In3NPAs [P3m1] was studied in SevenNet-l3i5 (machine-learned potential), where its cell volume equals 283.7 Å³ and its number of formula units Z equals 2. Within HISS, the indium zinc zirconium nitride In₂ZnZrN₄ [No. 6] is found to have a volume of the unit cell (Z = 1) of 115.1 Å³. Sc2ZrTe3 [P63/mmc] was studied in r²SCAN, where its unit cell volume (12 atoms) equals 304.4 Å³ and its volume per atom equals 25.37 Å³. PtTeSe₄ [No. 2] was studied in rVV10, where its unit cell volume (6 atoms) equals 154.0 Å³ and its volume per atom equals 25.66 Å³. the chromium tantalum fluoride CrTaF₆ [No. 139] was studied in SevenNet-l3i5 (machine-learned potential) (remark: doubtful: it relaxed to a cell whose proportions differ from the given one's by over 8%), where its conventional cell volume (16 atoms) equals 304.5 Å³. Within AM05, the gallium nitride GaN is found to have a cell volume V of 46.16 Å³ and a number of atoms in the cell of 4. Within GGA-PBEsol, FeRuRh₈Ni₂ intermetallic [No. 8] is found to have a volume of the conventional unit cell (Z = 2) of 311.1 Å³ and a volume per atom of 12.96 Å³. Within r²SCAN, Na₄Pt₂S₂TeSe [No. 8] is found to have a conventional cell volume of 468.9 Å³, a number of formula units Z of 2 and a volume per atom of 23.44 Å³. Within rigid-ion Morse (force field), rhombohedral Zn₂GeO₄ is found to have a unit cell volume (hexagonal axes) of 1666 Å³ and a number of formula units Z of 18. the titanium antimonide Ti₃Sb [No. 223] was studied in PET-OMat-S (machine-learned potential), where its cell volume (Z = 2) equals 142.0 Å³ and its volume per atom equals 17.75 Å³. Within r²SCAN, Sr₄Ca₃Zn₂ intermetallic [No. 12] is found to have a unit cell volume of 753.0 Å³ and a number of formula units Z of 2. Within r2SCAN+rVV10, the calcium lutetium bismuth oxide Ca₁₆LuBi₃₁O₆₄ [No. 8] is found to have a cell volume V of 3774 Å³ and a number of atoms in the cell of 224. Within LDA, Si₂N₂O [No. 36] is found to have a unit-cell volume of 236.8 Å³ and a number of formula units Z of 4. Within HSE, the cadmium mercury zinc selenide CdHgZn₂Se₄ [No. 111] is found to have a unit-cell volume of 208.3 Å³, a number of formula units Z of 1 and a volume per atom of 26.04 Å³. Within SevenNet-0 (machine-learned potential), the lutetium aluminum oxide LuAlO₃ [No. 148] is found to have a unit-cell volume (hexagonal axes) of 331.4 Å³ and a number of atoms in the cell of 30. NaLiAg4Cl6 [Cmmm] was studied in GGA-PBEsol, where its conventional cell volume equals 479.9 Å³ and its number of atoms in the cell equals 24. Within r²SCAN, Mn [Im-3m] is found to have a unit-cell volume of 29.84 Å³ and a number of atoms in the cell of 2. the lutetium mercury titanium oxide Lu₂HgTiO₆ [No. 146] was studied in r²SCAN, where its volume of the conventional unit cell (hexagonal axes, 30 atoms) equals 400.2 Å³. the indium gallium vanadium oxide InGaV₂O₈ [No. 164] was studied in PBE+U, where its unit cell volume equals 162.6 Å³, its number of formula units Z equals 1 and its volume per atom equals 13.55 Å³. BaLaS₂Cl [No. 129] was studied in r²SCAN, where its cell volume V equals 294.5 Å³ and its number of formula units Z equals 2. Within r²SCAN, Sn2Pb3GeTe6 [P1] is found to have a unit cell volume of 403.3 Å³ and a number of formula units Z of 1. the tantalum niobium oxide TaNbO₅ [No. 107] was studied in SevenNet-0 (machine-learned potential), where its unit cell volume equals 272.7 Å³ and its number of formula units Z equals 2. NaBaLaWO6 [F-43m] was studied in MACE-MPA-0 (machine-learned potential), where its volume of the unit cell (Z = 4) equals 645.3 Å³. Within r²SCAN, the barium palladium antimonide BaPd₂Sb₂ [No. 129] is found to have a volume of the unit cell of 245.5 Å³ and a number of atoms in the cell of 10.